Simulation summary

crystal & space group & system & theory & 100 × F_cubic/F_harmonic at classical thermal displacements & four-phonon percentage of the total scattering rate of heat-carrying phonons & percentage of lattice thermal conductivity from wave-like tunnelling \\
\hline
Zn2AlO2N & #36 & 300 K & r2SCAN & 17 & 7 & 1 \\